First-principles data

Compound  Symmetry  Case  Theory  Remark  Result
monoclinic tin sesquioxide (Sn<sub>2</sub>O<sub>3</sub>)  P2<sub>1</sub>/c  -  PBEsol  -  lowest q = 0 optical phonon frequency ν<sub>opt</sub> (minus sign if imaginary) 62.44 1/cm; ⟨ε<sub>∞</sub>⟩ 6.666; mean long-wavelength refractive index 2.582
trigonal palladium ditelluride (PdTe<sub>2</sub>)  P-3m1  [11-20] axis strained uniaxially by +2%  SevenNet-l3i5 (machine-learned potential)  -  lowest q = 0 optical phonon frequency ν<sub>opt</sub> (minus sign if imaginary) 69.93 1/cm
orthorhombic Nb<sub>5</sub>Ag  Cmmm  uniaxial [100] strain of +3%, laterally clamped  HSE06  -  lowest q = 0 optical phonon frequency ν<sub>opt</sub> (minus sign if imaginary) 88.46 1/cm
monoclinic magnesium metavanadate (MgV<sub>2</sub>O<sub>6</sub>)  C2/m  -  PBEsol  -  lowest q = 0 optical phonon frequency ν<sub>opt</sub> (minus sign if imaginary) 90.34 1/cm; ⟨ε<sub>∞</sub>⟩ 4.098; mean long-wavelength refractive index 2.024
rhombohedral Nb<sub>2</sub>Si<sub>3</sub>C<sub>5</sub>  R3m  -  PET-OMAD-S (machine-learned potential)  -  lowest q = 0 optical phonon frequency ν<sub>opt</sub> (minus sign if imaginary) 54.53 1/cm
trigonal InAl<sub>2</sub>N<sub>3</sub>  P-3m1  under 1.5 GPa  PBEsol  -  lowest q = 0 optical phonon frequency ν<sub>opt</sub> (minus sign if imaginary) 156.8 1/cm; Tr(κ<sub>L</sub>)/3 at room temperature 15.60 W/m·K; lattice contribution to the thermal conductivity normal to the c axis at room temperature 16.65 W/m·K; lattice thermal conductivity parallel to c (300 K) 13.50 W/m·K; mean phonon thermal conductivity κ<sub>ph</sub> at room temperature, excluding phonon-isotope scattering 15.62 W/m·K
tetragonal GdSnO  P4/nmm  -  MACE-MPA-0 (machine-learned potential)  -  lowest q = 0 optical phonon frequency ν<sub>opt</sub> (minus sign if imaginary) 36.61 1/cm
SrZn3Ga  I4mm  -  PBEsol  -  lowest q = 0 optical phonon frequency ν<sub>opt</sub> (minus sign if imaginary) 62.81 1/cm
CrB-type niobium monoboride  Cmcm  +4.5% shear, axes [001] and [010]  PBEsol  -  lowest q = 0 optical phonon frequency ν<sub>opt</sub> (minus sign if imaginary) 226.9 1/cm
orthorhombic Mn<sub>2</sub>RhB<sub>2</sub>  Cmmm  -  PET-OMat-S (machine-learned potential)  -  lowest q = 0 optical phonon frequency ν<sub>opt</sub> (minus sign if imaginary) 156.9 1/cm
monoclinic Mg<sub>2</sub>Hf<sub>2</sub>AsP<sub>3</sub>  Pm  under 6 GPa  PBEsol  -  lowest q = 0 optical phonon frequency ν<sub>opt</sub> (minus sign if imaginary) 56.42 1/cm
WPt2S6  C2/m  -  r2SCAN+rVV10  -  lowest q = 0 optical phonon frequency ν<sub>opt</sub> (minus sign if imaginary) -116.6 1/cm
tetragonal AgCaAsO<sub>4</sub>  I-4  -  MACE-MPA-0 (machine-learned potential)  -  lowest q = 0 optical phonon frequency ν<sub>opt</sub> (minus sign if imaginary) 43.71 1/cm
monoclinic Mg<sub>3</sub>Pd<sub>6</sub>Ag<sub>2</sub>Au  C2/m  +1.6% isotropic strain within the (001) plane  r²SCAN  -  lowest q = 0 optical phonon frequency ν<sub>opt</sub> (minus sign if imaginary) 51.91 1/cm
MgAgGaTe3  Cm  -  optPBE-vdW  -  lowest q = 0 optical phonon frequency ν<sub>opt</sub> (minus sign if imaginary) 26.25 1/cm
Sr2AgAl  Fm-3m  -  LDA  -  lowest q = 0 optical phonon frequency ν<sub>opt</sub> (minus sign if imaginary) 64.76 1/cm
tetragonal CaCo<sub>2</sub>Si<sub>2</sub>  I4/mmm  +1.2% isotropic strain within the (001) plane  PET-MAD-S 1.6 (machine-learned potential)  -  lowest q = 0 optical phonon frequency ν<sub>opt</sub> (minus sign if imaginary) 206.6 1/cm
Sn3Pb2Si3  Amm2  at 3 GPa  HISS  -  lowest q = 0 optical phonon frequency ν<sub>opt</sub> (minus sign if imaginary) 22.05 1/cm
orthorhombic Ta<sub>2</sub>NiIrPt<sub>2</sub>Zn<sub>2</sub>  C222  +0.8% isotropic strain within the (001) plane  r²SCAN  -  lowest q = 0 optical phonon frequency ν<sub>opt</sub> (minus sign if imaginary) 66.31 1/cm
monoclinic yttrium pyrogermanate (Y<sub>2</sub>Ge<sub>2</sub>O<sub>7</sub>)  C2/m  -1% isotropic strain within the (001) plane  PBEsol  doubtful: two programs disagree under PBEsol  lowest q = 0 optical phonon frequency ν<sub>opt</sub> (minus sign if imaginary) 19.64 1/cm
tetragonal SnSi<sub>4</sub>  I-4m2  -  GFN1-xTB (tight binding)  -  lowest q = 0 optical phonon frequency ν<sub>opt</sub> (minus sign if imaginary) 46.48 1/cm
LaY4Ag  P4/mmm  -  PBEsol  -  lowest q = 0 optical phonon frequency ν<sub>opt</sub> (minus sign if imaginary) 52.61 1/cm; ab-plane electron-phonon resistivity at room temperature 67.29 μΩ-cm; c-axis resistivity due to electron-phonon scattering at room temperature 148.5 μΩ-cm; λ 0.651; electronic mean free path ℓ at room temperature 1.846 nm
rhombohedral RuNi  R-3m  -  PBEsol  -  lowest q = 0 optical phonon frequency ν<sub>opt</sub> (minus sign if imaginary) 141.1 1/cm
rhombohedral Na<sub>3</sub>PS<sub>3</sub>  R3m  -  PBEsol  -  lowest q = 0 optical phonon frequency ν<sub>opt</sub> (minus sign if imaginary) 72.35 1/cm
orthorhombic TiWPtAl<sub>3</sub>  Amm2  -  PET-MAD-S 1.6 (machine-learned potential)  -  lowest q = 0 optical phonon frequency ν<sub>opt</sub> (minus sign if imaginary) 89.83 1/cm
Hf2OSe  R3m  -  PBEsol  -  lowest q = 0 optical phonon frequency ν<sub>opt</sub> (minus sign if imaginary) 93.59 1/cm
tetragonal YCo<sub>2</sub>P<sub>2</sub>  I4/mmm  -1.6% isotropic strain within the (100) plane  SevenNet-l3i5 (machine-learned potential)  -  lowest q = 0 optical phonon frequency ν<sub>opt</sub> (minus sign if imaginary) 156.2 1/cm
Pt2AuZn3  P4/mmm  -  PET-OMAD-S (machine-learned potential)  -  lowest q = 0 optical phonon frequency ν<sub>opt</sub> (minus sign if imaginary) 51.40 1/cm
monoclinic Sr<sub>2</sub>LuWO<sub>6</sub>  C2/m  -  PBEsol  -  lowest q = 0 optical phonon frequency ν<sub>opt</sub> (minus sign if imaginary) 69.46 1/cm
2H-tantalum disulfide  -  (0001) plane strained biaxially by +3%, remaining dimensions unchanged  rVV10  -  lowest q = 0 optical phonon frequency ν<sub>opt</sub> (minus sign if imaginary) 23.13 1/cm
cubic Pd<sub>3</sub>Si  Pm-3m  lattice parameters set to Ni<sub>3</sub>Si values  r²SCAN  -  lowest q = 0 optical phonon frequency ν<sub>opt</sub> (minus sign if imaginary) 234.7 1/cm
rhombohedral CsSrP  R-3m  -  PET-OMat-S (machine-learned potential)  -  lowest q = 0 optical phonon frequency ν<sub>opt</sub> (minus sign if imaginary) -50.88 1/cm